Simulation summary

| Formula | Symmetry | Functional | Result |
|---|---|---|---|
| Ca2ZnN2 | I4/mmm | DFT-r2SCAN | pressure coefficient of the band gap dE_g/dP -26.2 meV/GPa; theoretical volumetric deformation potential of the energy gap 2.26 eV; theoretical derivative of the smallest direct gap with respect to ln V -0.79 eV; B 86.6 GPa |
| ordered SrTe0.5S0.5 | P6_3/mmc | r2SCAN+rVV10 | pressure coefficient of the band gap dE_g/dP -60.1 meV/GPa; theoretical volumetric deformation potential of the energy gap 2.65 eV; theoretical derivative of the smallest direct gap with respect to ln V 1.83 eV; B 44.0 GPa |
| Ni5O8 | Imm2 | r2SCAN+U | pressure coefficient of the band gap dE_g/dP 3.3 meV/GPa; theoretical volumetric deformation potential of the energy gap -0.50 eV; theoretical derivative of the smallest direct gap with respect to ln V -1.16 eV; fractional change in magnetic moment per fractional change in volume 1.03; B 152 GPa |
| Ba2InAsS5 | Cmc2_1 | r2SCAN+rVV10 | pressure coefficient of the band gap dE_g/dP 8.6 meV/GPa; theoretical volumetric deformation potential of the energy gap -0.42 eV; theoretical derivative of the smallest direct gap with respect to ln V -0.73 eV; B 49.1 GPa |
| SiSe2 | I4/mcm | r2SCAN+rVV10 | pressure coefficient of the band gap dE_g/dP -313 meV/GPa; theoretical volumetric deformation potential of the energy gap 3.04 eV; theoretical derivative of the smallest direct gap with respect to ln V 3.04 eV; B 9.7 GPa |
| Ca2TiTaO6 | P21/m | r2SCAN+U | pressure coefficient of the band gap dE_g/dP -21.0 meV/GPa; theoretical volumetric deformation potential of the energy gap 3.56 eV; theoretical derivative of the smallest direct gap with respect to ln V 3.40 eV; fractional change in magnetic moment per fractional change in volume 0.29; B 169 GPa |
| NaBaP3O6N3H3 | C2/m | DFT-r2SCAN | pressure coefficient of the band gap dE_g/dP 76.5 meV/GPa; theoretical volumetric deformation potential of the energy gap -3.81 eV; theoretical derivative of the smallest direct gap with respect to ln V -4.99 eV; B 49.7 GPa |
| BiAuO2 | C2/m | DFT-r2SCAN | pressure coefficient of the band gap dE_g/dP -29.2 meV/GPa; theoretical volumetric deformation potential of the energy gap 1.62 eV; theoretical derivative of the smallest direct gap with respect to ln V 1.76 eV; B 55.6 GPa |
| CsC3ON3 | P2_1/c | DFT-r2SCAN | pressure coefficient of the band gap dE_g/dP -112 meV/GPa; theoretical volumetric deformation potential of the energy gap 1.08 eV; theoretical derivative of the smallest direct gap with respect to ln V 0.93 eV; B 9.7 GPa |
| KGaSb4 | Pnma | r2SCAN+rVV10 | pressure coefficient of the band gap dE_g/dP -8.5 meV/GPa; theoretical volumetric deformation potential of the energy gap 0.21 eV; theoretical derivative of the smallest direct gap with respect to ln V 0.21 eV; B 25.0 GPa |
| La2MoTe3O12 | Pnma | DFT-r2SCAN | pressure coefficient of the band gap dE_g/dP -7.2 meV/GPa; theoretical volumetric deformation potential of the energy gap 0.37 eV; theoretical derivative of the smallest direct gap with respect to ln V 0.18 eV; B 51.6 GPa |
| PbZn2(BO3)2 | Pccn | DFT-r2SCAN | pressure coefficient of the band gap dE_g/dP -11.0 meV/GPa; theoretical volumetric deformation potential of the energy gap 0.52 eV; theoretical derivative of the smallest direct gap with respect to ln V 0.52 eV; B 47.2 GPa |
| TaO(PO4) | P4/n | DFT-r2SCAN | pressure coefficient of the band gap dE_g/dP -1.0 meV/GPa; theoretical volumetric deformation potential of the energy gap 0.10 eV; B 101 GPa |
| BiNiSc2O6 | R3 | r2SCAN+U | pressure coefficient of the band gap dE_g/dP -1.1 meV/GPa; theoretical volumetric deformation potential of the energy gap 0.17 eV; theoretical derivative of the smallest direct gap with respect to ln V 0.10 eV; fractional change in magnetic moment per fractional change in volume 0.24; B 158 GPa |
| C5H5ClCuN2O3 | C2/c | r2SCAN+rVV10 | pressure coefficient of the band gap dE_g/dP -8.0 meV/GPa; theoretical volumetric deformation potential of the energy gap 0.14 eV; theoretical derivative of the smallest direct gap with respect to ln V 0.15 eV; fractional change in magnetic moment per fractional change in volume 0.01; B 17.5 GPa |
| Cu2GaF6 | Pnnm | DFT-r2SCAN | pressure coefficient of the band gap dE_g/dP -7.9 meV/GPa; theoretical volumetric deformation potential of the energy gap 0.31 eV; theoretical derivative of the smallest direct gap with respect to ln V 0.49 eV; fractional change in magnetic moment per fractional change in volume 0.05; B 39.7 GPa |
| AgNbO(SeO3)2 | Cmcm | r2SCAN+rVV10 | pressure coefficient of the band gap dE_g/dP -32.5 meV/GPa; theoretical volumetric deformation potential of the energy gap 1.51 eV; theoretical derivative of the smallest direct gap with respect to ln V 1.51 eV; B 46.3 GPa |
| Cu2TiSe3 | P21/m | r2SCAN+rVV10 | pressure coefficient of the band gap dE_g/dP -26.0 meV/GPa; theoretical volumetric deformation potential of the energy gap 0.70 eV; theoretical derivative of the smallest direct gap with respect to ln V 0.51 eV; B 27.0 GPa |
| CaLaAgSe3 | Cmcm | r2SCAN+rVV10 | pressure coefficient of the band gap dE_g/dP -22.4 meV/GPa; theoretical volumetric deformation potential of the energy gap 1.07 eV; theoretical derivative of the smallest direct gap with respect to ln V 0.61 eV; B 47.8 GPa |
| GeMoO4 | I4_1md | r2SCAN+U | pressure coefficient of the band gap dE_g/dP -2.3 meV/GPa; theoretical volumetric deformation potential of the energy gap 0.57 eV; theoretical derivative of the smallest direct gap with respect to ln V -0.37 eV; fractional change in magnetic moment per fractional change in volume 0.25; B 244 GPa |
| BiV3O9 | C222_1 | DFT-r2SCAN | pressure coefficient of the band gap dE_g/dP 9.4 meV/GPa; theoretical volumetric deformation potential of the energy gap -0.35 eV; theoretical derivative of the smallest direct gap with respect to ln V 0.36 eV; B 37.7 GPa |
| Mg4V2O9 | P-3c1 | DFT-r2SCAN | pressure coefficient of the band gap dE_g/dP 9.4 meV/GPa; theoretical volumetric deformation potential of the energy gap -1.59 eV; theoretical derivative of the smallest direct gap with respect to ln V -1.97 eV; B 169 GPa |
| CsGaS2-mC16 | C2/c | r2SCAN+rVV10 | pressure coefficient of the band gap dE_g/dP 19.8 meV/GPa; theoretical volumetric deformation potential of the energy gap -0.34 eV; theoretical derivative of the smallest direct gap with respect to ln V -2.80 eV; B 17.2 GPa |
| SrLa2O4 | Cmcm | DFT-r2SCAN | pressure coefficient of the band gap dE_g/dP -39.1 meV/GPa; theoretical volumetric deformation potential of the energy gap 3.89 eV; theoretical derivative of the smallest direct gap with respect to ln V 3.48 eV; B 99.4 GPa |